{"formula": "Ge2 Hf1 O8 Si1", "sg": "P2, no. 3", "xc": "SevenNet-l3i5 (machine-learned potential)", "volume of the unit cell (12 atoms) [Å³]": 116.7}
{"formula": "intermetallic TiCo2Be", "sg": "Fm-3m, no. 225", "xc": "PBE", "volume of the unit cell [Å³]": 174.4, "number of atoms in the cell": 16}
{"formula": "ScTe3", "sg": "Cmcm", "xc": "r2SCAN+rVV10", "volume of the unit cell [Å³]": 448.0, "number of formula units Z": 4, "volume per atom [Å³]": 28.00}
{"formula": "ε-Ag3Sn", "sg": "Pmmn, no. 59", "xc": "PET-OMAD-S (machine-learned potential)", "volume of the unit cell (Z = 2) [Å³]": 144.8}